We ran PET-OMat-S (machine-learned potential) on trigonal B₂Al₂P₃As (P3m1, #156) (remark: without LO-TO splitting) and found that its highest zone-center phonon frequency is 685 cm⁻¹.
When rhombohedral CdIrF₆ (R3̄, #148) is calculated with DFT (r2SCAN), the magnetisation is 0.10 T.
We ran DFT (r2SCAN) on Ba2Pt6SnGe (C2/m) and found that its field gradient Vzz (Ge) is -7.90 ×10²¹ V/m², its field gradient's asymmetry (Ge) is 0.10, its quadrupole coupling size (Ge) is 37.4 MHz and its highest NQR line (Ge) is 6.23 MHz.
We ran DFT (r2SCAN) on hexagonal Ti₂PtP₂ (P6₃/mmc, #194) and found that its permittivity at 633 nm (ε1) is 0.30 and its permittivity at 633 nm (ε2) is 19.